Q: What does PET-OMAD-S+D3(BJ) (machine-learned potential) give for Ti4SnS10 (C2/m)?
A: The unit cell volume (Z = 2) is 535.1 Å³.

Q: What does optB88-vdW give for NbW3Se2S2Te4 (Pm)?
A: The cell volume (12 atoms) is 287.3 Å³ and the volume per atom is 23.94 Å³.

Q: What does MACE-MPA-0 (machine-learned potential) give for In2GaSb3 (C2221)?
A: The unit cell volume is 812.0 Å³ and the number of atoms in the cell is 24.

Task: estimate the r²SCAN+D3(BJ) result for Cu2InGaO4 (P-3m1).
Answer: cell volume V 97.10 Å³ and number of formula units Z 1